First-principles data

Q: What does r2SCAN with spin–orbit coupling give for AcIn2TlBr6 (No. 146)?
A: The SOC-induced valence-band spin splitting is 7 meV, the α (VB spin splitting) is 0.16 eV Å and the conduction band spin-splitting energy is 190 meV.

Task: estimate the r2SCAN with spin–orbit coupling result for KAsS3 (No. 4).
Answer: SOC-induced valence-band spin splitting 38 meV and conduction band spin-splitting energy 32 meV

Q: What does r2SCAN with spin–orbit coupling give for C3H6O2 (Pnma)?
A: The SOC-induced valence-band spin splitting is 0.00 meV, the α (VB spin splitting) is 0.00 eV Å, the conduction band spin-splitting energy is 0.00 meV and the conduction-band spin-splitting coefficient α is 0.00 eV Å.

Q: What does r2SCAN with spin–orbit coupling give for Ca5Sb3F (No. 140)?
A: The SOC-induced valence-band spin splitting is 0.00 meV, the α (VB spin splitting) is 0.00 eV Å, the conduction band spin-splitting energy is 0.00 meV and the conduction-band spin-splitting coefficient α is 0.00 eV Å.

Q: What does r2SCAN with spin–orbit coupling give for HgAg2GeTe3S (No. 8)?
A: The SOC-induced valence-band spin splitting is 17 meV, the α (VB spin splitting) is 0.76 eV Å, the conduction band spin-splitting energy is 62 meV and the conduction-band spin-splitting coefficient α is 1.6 eV Å.

Task: estimate the r2SCAN with spin–orbit coupling result for SnZnGe2O6 (No. 15).
Answer: SOC-induced valence-band spin splitting 0.00 meV, α (VB spin splitting) 0.00 eV Å, conduction band spin-splitting energy 0.00 meV and conduction-band spin-splitting coefficient α 0.00 eV Å

Q: What does r2SCAN with spin–orbit coupling give for ScBiO3 (No. 54)?
A: The SOC-induced valence-band spin splitting is 0.00 meV, the α (VB spin splitting) is 0.00 eV Å, the conduction band spin-splitting energy is 0.00 meV and the conduction-band spin-splitting coefficient α is 0.00 eV Å.

Task: estimate the r2SCAN with spin–orbit coupling result for Mo2TeS3 (No. 156).
Answer: SOC-induced valence-band spin splitting 0.00 meV, α (VB spin splitting) 0.06 eV Å and conduction band spin-splitting energy 3 meV

Q: What does r2SCAN with spin–orbit coupling give for NaClO2·3H2O (No. 2)?
A: The SOC-induced valence-band spin splitting is 0.00 meV, the α (VB spin splitting) is 0.00 eV Å, the conduction band spin-splitting energy is 0.00 meV and the conduction-band spin-splitting coefficient α is 0.00 eV Å.

Q: What does r2SCAN with spin–orbit coupling give for PaOSeCl (R3m)?
A: The SOC-induced valence-band spin splitting is 0.00 meV and the conduction band spin-splitting energy is 220 meV.

Task: estimate the r2SCAN with spin–orbit coupling result for InSeF (No. 12).
Answer: SOC-induced valence-band spin splitting 0.00 meV, α (VB spin splitting) 0.00 eV Å, conduction band spin-splitting energy 0.00 meV and conduction-band spin-splitting coefficient α 0.00 eV Å

Q: What does r2SCAN with spin–orbit coupling give for SrCs2I2Cl2 (No. 139)?
A: The SOC-induced valence-band spin splitting is 0.00 meV, the α (VB spin splitting) is 0.00 eV Å, the conduction band spin-splitting energy is 0.00 meV and the conduction-band spin-splitting coefficient α is 0.00 eV Å.

Task: estimate the r2SCAN with spin–orbit coupling result for Ag2SrGeSe4 (No. 23).
Answer: SOC-induced valence-band spin splitting 0.00 meV, α (VB spin splitting) 0.09 eV Å, conduction band spin-splitting energy 0.00 meV and conduction-band spin-splitting coefficient α 0.07 eV Å

Task: estimate the r2SCAN with spin–orbit coupling result for Rh2NiK2Se6 (No. 12).
Answer: SOC-induced valence-band spin splitting 0.00 meV, α (VB spin splitting) 0.00 eV Å, conduction band spin-splitting energy 0.00 meV and conduction-band spin-splitting coefficient α 0.00 eV Å

Q: What does r2SCAN with spin–orbit coupling give for C13H17N3O (No. 9)?
A: The SOC-induced valence-band spin splitting is 0.00 meV and the conduction band spin-splitting energy is 0.00 meV.

Task: estimate the r2SCAN with spin–orbit coupling result for PbCs2Br3F (No. 71).
Answer: SOC-induced valence-band spin splitting 0.00 meV, α (VB spin splitting) 0.00 eV Å, conduction band spin-splitting energy 0.00 meV and conduction-band spin-splitting coefficient α 0.00 eV Å

Q: What does r2SCAN with spin–orbit coupling give for K2W3O12Te (No. 14)?
A: The SOC-induced valence-band spin splitting is 0.00 meV, the α (VB spin splitting) is 0.00 eV Å, the conduction band spin-splitting energy is 0.00 meV and the conduction-band spin-splitting coefficient α is 0.00 eV Å.

Task: estimate the r2SCAN with spin–orbit coupling result for RbFr5H6 (No. 12).
Answer: SOC-induced valence-band spin splitting 0.00 meV, α (VB spin splitting) 0.00 eV Å, conduction band spin-splitting energy 0.00 meV and conduction-band spin-splitting coefficient α 0.00 eV Å

Q: What does r2SCAN with spin–orbit coupling give for CH4N5Cl (Cc)?
A: The SOC-induced valence-band spin splitting is 0.00 meV and the conduction band spin-splitting energy is 1 meV.

Task: estimate the r2SCAN with spin–orbit coupling result for MgLa2SiO6 (No. 148).
Answer: SOC-induced valence-band spin splitting 0.00 meV, α (VB spin splitting) 0.00 eV Å, conduction band spin-splitting energy 0.00 meV and conduction-band spin-splitting coefficient α 0.00 eV Å

Task: estimate the r2SCAN with spin–orbit coupling result for Ca3B2N4 (Immm).
Answer: SOC-induced valence-band spin splitting 0.00 meV, α (VB spin splitting) 0.00 eV Å, conduction band spin-splitting energy 0.00 meV and conduction-band spin-splitting coefficient α 0.00 eV Å

Task: estimate the r2SCAN with spin–orbit coupling result for MgNa2Si5O12 clinopyroxene.
Answer: SOC-induced valence-band spin splitting 0.00 meV, α (VB spin splitting) 0.00 eV Å, conduction band spin-splitting energy 0.00 meV and conduction-band spin-splitting coefficient α 0.00 eV Å

Task: estimate the r2SCAN with spin–orbit coupling result for ScPoBr (No. 59).
Answer: SOC-induced valence-band spin splitting 0.00 meV, α (VB spin splitting) 0.00 eV Å, conduction band spin-splitting energy 0.00 meV and conduction-band spin-splitting coefficient α 0.00 eV Å

Task: estimate the r2SCAN with spin–orbit coupling result for KBiC2O6 (No. 15).
Answer: SOC-induced valence-band spin splitting 0.00 meV, α (VB spin splitting) 0.00 eV Å, conduction band spin-splitting energy 0.00 meV and conduction-band spin-splitting coefficient α 0.00 eV Å

Q: What does r2SCAN with spin–orbit coupling give for SnK8Sb4 (No. 227)?
A: The SOC-induced valence-band spin splitting is 0.00 meV, the α (VB spin splitting) is 0.00 eV Å, the conduction band spin-splitting energy is 0.00 meV and the conduction-band spin-splitting coefficient α is 0.00 eV Å.

Task: estimate the r2SCAN with spin–orbit coupling result for YSbI6 (No. 5).
Answer: SOC-induced valence-band spin splitting 120 meV, conduction band spin-splitting energy 49 meV and conduction-band spin-splitting coefficient α 0.29 eV Å

Q: What does r2SCAN with spin–orbit coupling give for Na5I4Br (No. 139)?
A: The SOC-induced valence-band spin splitting is 0.00 meV, the α (VB spin splitting) is 0.00 eV Å, the conduction band spin-splitting energy is 0.00 meV and the conduction-band spin-splitting coefficient α is 0.00 eV Å.

Q: What does r2SCAN with spin–orbit coupling give for C11H12Cl2N6O (No. 2)?
A: The SOC-induced valence-band spin splitting is 0.00 meV, the α (VB spin splitting) is 0.00 eV Å, the conduction band spin-splitting energy is 0.00 meV and the conduction-band spin-splitting coefficient α is 0.00 eV Å.

Task: estimate the r2SCAN with spin–orbit coupling result for V6BaCs4O18 (No. 161).
Answer: SOC-induced valence-band spin splitting 5 meV and conduction band spin-splitting energy 0.00 meV

Q: What does r2SCAN with spin–orbit coupling give for C16H11BrN2O3 (P-1)?
A: The SOC-induced valence-band spin splitting is 0.00 meV, the α (VB spin splitting) is 0.00 eV Å, the conduction band spin-splitting energy is 0.00 meV and the conduction-band spin-splitting coefficient α is 0.00 eV Å.

Q: What does r2SCAN with spin–orbit coupling give for CsLaMgSe3 (Cmcm)?
A: The SOC-induced valence-band spin splitting is 0.00 meV, the α (VB spin splitting) is 0.00 eV Å, the conduction band spin-splitting energy is 0.00 meV and the conduction-band spin-splitting coefficient α is 0.00 eV Å.

Task: estimate the r2SCAN with spin–orbit coupling result for NaBi3O2(PO4)2 (P1).
Answer: SOC-induced valence-band spin splitting 8 meV, conduction band spin-splitting energy 170 meV and conduction-band spin-splitting coefficient α 0.86 eV Å